First-principles data

At the strained cells' stresses (r2SCAN) level, Ag2MgSiTe4 in I-4 (temperature: 600, bands: hse06, carriers: electrons, doping: 19) shows a longitudinal modulus, as AMSET was given it of 62 GPa.

According to DFT (LDA), SrIn₂SnO₆ in R3, No. 146 has a volume of 13.3 Å³ per atom.

At the DFT-r2SCAN level, a slab model of the (110) surface of ErPd₂Sn (about 9 Å thick, with Y for the outermost Er) shows a largest spin moment on one atom of 2.840 μB.

According to DFT-r2SCAN, AcAlV2O8 in P-3m1 has a distance to the next valence band of 0.35 eV.

According to DFT-HSE06, the complex formed by P substituting for Ge and C substituting for Si (P_{Ge}–C_{Si}) in zinc-blende SiGe (an ordered alloy) (remark: C_Si–P_Ge(-1) can rearrange into a lower defect; shallow levels aren't counted) has a lowest stable charge of -1 e.

According to DFT-r2SCAN, MgZr₂Mo in P4/mmm, No. 123 (+0.75% uniaxial strain along [001]) has a lattice constant a of 3.434 Å, a lattice constant c of 7.019 Å, a density of 6.074 g/cm³, a mean distance to the nearest neighbour of 2.935 Å, a shortest distance from Mo to its first shell of neighbours of 2.869 Å and a longest distance from Mo to its first shell of neighbours of 2.869 Å.

According to r2SCAN+rVV10, the (10-11) surface of NaDySe2 in R-3m (ending in half a plane of Na over Se) has a surface energy of 0.80 J/m².

At the DFT-r2SCAN level, MgRh2Se4 in Fd-3m shows a mean Bader basin volume (Mg) of 7.2 Å³, a mean Bader basin volume (Rh) of 15.7 Å³ and a mean Bader basin volume (Se) of 27.8 Å³.

According to r2SCAN with HSE06's shift, amorphous Ge49Se29Te17S5 (remark: a learned potential made the glass; this method failed a lab check: Tauc gap, between like materials) has a calculated Tauc gap of 0.540 eV.

According to r2SCAN+rVV10, the 121Sb Mössbauer spectrum of C₂₄H₁₆HgMn₂N₄S₆Sb₂ in P1̄, No. 2 has an isomer shift against InSb (Sb) of -3.34 mm/s, a quadrupole coupling (Sb) of 13.21 mm/s, a field gradient Vzz (Sb) of -30.1 ×10²¹ V/m² and a field gradient's asymmetry (Sb) of 0.44.

According to DFT-r2SCAN, LaHfTiIr₂ in I4̄m2, No. 119 (remark: metallic, and in good metals electrons carry most of the heat) has a bulk over shear modulus of 4.69, a longitudinal sound speed of 3.91 km/s, a transverse sound speed of 1.59 km/s, a mean sound speed of 1.80 km/s, a Debye temperature of 194 K and a minimum lattice thermal conductivity of 0.51 W/(m K).

According to DFT-r2SCAN, Pu₂Rh₃Si in R3̄m, No. 166 has a states at the Fermi level of 0.75 per eV per atom.